DFT results

- largely disordered Ni3Zr/a-ZrO2, with 2 interfacial O atoms per nm²: r2SCAN (remark: a learned potential made the glass; this method failed its lab check) effective metal work function 3.813 eV
- MoPt/a-Al2O3: r2SCAN (remark: a learned potential made the glass; this method failed a lab check: effective work function on HfO₂) effective metal work function 4.650 eV
- crystalline Nb3TaC4/a-HfO2: r2SCAN (remark: a learned potential made the glass; this method failed its lab check) effective metal work function 4.125 eV
- Pt/a-Al2O3: r2SCAN (remark: a learned potential made the glass; this method failed a lab check: effective work function on HfO₂) effective metal work function 5.49 eV
- Pd3Ta/a-Al2O3: r2SCAN (remark: a learned potential made the glass; this method failed a lab check: effective work function on HfO₂) effective metal work function 4.529 eV
- Hf3In/a-ZrO2: r2SCAN (remark: a learned potential made the glass; this method failed a lab check: effective work function on HfO₂) effective metal work function 3.641 eV
- Mn3In on amorphous SiO2: r2SCAN (remark: a learned potential made the glass) effective metal work function 4.283 eV, workfunction of the detached gate metal 4.319 eV, unrelaxed work of separation 0.163 J/m²
- Hf3Mn/a-HfO2: r2SCAN (remark: a learned potential made the glass; this method failed a lab check: effective work function on HfO₂) effective metal work function 3.551 eV
- crystalline Ta3ZrN4/a-Al2O3, with 4.5 interfacial O atoms per nm²: r2SCAN (remark: a learned potential made the glass; this method failed its lab check) effective metal work function 4.727 eV
- crystalline Ti3VC4/a-HfO2, with 7 interfacial O atoms per nm²: r2SCAN (remark: a learned potential made the glass; this method failed its lab check) effective metal work function 3.926 eV
- Sn3Nb/a-Al2O3: r2SCAN (remark: a learned potential made the glass; this method failed a lab check: effective work function on HfO₂) effective metal work function 4.26 eV
- largely disordered Al3Y/a-HfSiO4, with 4.5 interfacial O atoms per nm²: r2SCAN (remark: a learned potential made the glass; this method failed its lab check) effective metal work function 3.662 eV
- crystalline Os/a-Al2O3: r2SCAN (remark: a learned potential made the glass; this method failed its lab check) effective metal work function 5.064 eV
- WZr/a-HfO2: r2SCAN (remark: a learned potential made the glass; this method failed a lab check: effective work function on HfO₂) effective metal work function 3.517 eV
- largely disordered Y3Ti on amorphous ZrO2 with 7 O/nm² between them: r2SCAN (remark: a learned potential made the glass; this method failed its lab check) effective metal work function 3.479 eV
- In/a-HfSiO4: r2SCAN (remark: a learned potential made the glass; this method failed a lab check: effective work function on HfO₂) effective metal work function 4.24 eV